Calculations on CdMgSi<sub>2</sub>P<sub>4</sub> [I-4] with the study of doping limits (r²SCAN, against HSE06's band edges) yield a CBM energy minus n-type Fermi-level pinning energy of -0.207 eV and a p-type Fermi-level pinning energy above the valence-band maximum of 0.25 eV. With the study of doping limits (r²SCAN, against HSE06's band edges), we obtain for zinc-blende CdSe [F-43m] a CBM energy minus n-type Fermi-level pinning energy of -1.00 eV and a p-type Fermi-level pinning energy above the valence-band maximum of -0.16 eV. Calculations on AlAgGeTe<sub>4</sub> [I-4] with the study of doping limits (r²SCAN, against HSE06's band edges) yield a CBM energy minus n-type Fermi-level pinning energy of 0.08 eV and a p-type Fermi-level pinning energy above the valence-band maximum of 0.35 eV. Calculations on Tm<sub>2</sub>Sn<sub>2</sub>O<sub>7</sub> (thulium stannate) [Fd-3m] with the study of doping limits (r²SCAN, against HSE06's band edges) yield a CBM energy minus n-type Fermi-level pinning energy of 0.49 eV and a p-type Fermi-level pinning energy above the valence-band maximum of 1.03 eV. With the study of doping limits (r²SCAN+rVV10, against HSE06's band edges), we obtain for tetragonal sodium gallium telluride NaGaTe2 [I4/mcm, tetragonal] a CBM energy minus n-type Fermi-level pinning energy of -0.175 eV and a p-type Fermi-level pinning energy above the valence-band maximum of -0.24 eV. Calculations on ramsdellite-type titanium dioxide with the study of doping limits (r²SCAN, against HSE06's band edges) yield a CBM energy minus n-type Fermi-level pinning energy of 0.48 eV and a p-type Fermi-level pinning energy above the valence-band maximum of 2.04 eV. Calculations on phenacite-type germanium nitride with the study of doping limits (r²SCAN, against HSE06's band edges) yield a CBM energy minus n-type Fermi-level pinning energy of -0.46 eV, a p-type Fermi-level pinning energy above the valence-band maximum of 0.34 eV and a lesser of the p-type doping limit above E<sub>V</sub> and the n-type doping limit below E<sub>C</sub> of -0.46 eV. With the study of doping limits (r²SCAN+rVV10, against HSE06's band edges), we obtain for AlCuI<sub>4</sub> [P-43n] a CBM energy minus n-type Fermi-level pinning energy of 2.42 eV.